Ge2LaNi in Cmmm was studied in r2SCAN, where its hyperbolic spectral bandwidth Δ(ħω) equals 0.00 eV and its avg. Im ε_inter for λ from 800 to 2500 nm equals 29.
AlLaPd2Sn in P4/nmm was studied in r2SCAN, where its hyperbolic spectral bandwidth Δ(ħω) equals 0.00 eV and its avg. Im ε_inter for λ from 800 to 2500 nm equals 41.
Within r2SCAN, ZnGa5Al in P4/mmm is found to have a hyperbolic spectral bandwidth Δ(ħω) of 0.00 eV and an avg. Im ε_inter for λ from 800 to 2500 nm of 80.
ScZrPd2 in Cmcm was studied in r2SCAN, where its hyperbolic spectral bandwidth Δ(ħω) equals 0.00 eV and its avg. Im ε_inter for λ from 800 to 2500 nm equals 41.